Simulation summary

rocksalt praseodymium bismuthide / HSE06 hybrid DFT / undoped electrical conductivity over relaxation time at 300 K: 100 ×10¹⁸ per Ω m s / undoped electrical conductivity over relaxation time at 600 K: 110 ×10¹⁸ per Ω m s / undoped electrical conductivity over relaxation time at 900 K: 110 ×10¹⁸ per Ω m s
Ge$_2$AsS$_2$ [C2/m, #12] / r2SCAN + SOC (remark: The undoped crystal's own electrons and holes change the coefficient by 10 μV/K or more up to 10²¹ per cm³ at 300 K, up to 10²¹ at 600 K and up to 10²¹ at 900 K, and the second set's often at heavier doping and lower temperature too. Those values hang on the overlap, and on giving electrons and holes the same relaxation time. r2SCAN can close a real gap. HSE06 gives these bands no gap) / undoped electrical conductivity over relaxation time at 300 K: 120 ×10¹⁸ per Ω m s / undoped electrical conductivity over relaxation time at 600 K: 120 ×10¹⁸ per Ω m s / undoped electrical conductivity over relaxation time at 900 K: 120 ×10¹⁸ per Ω m s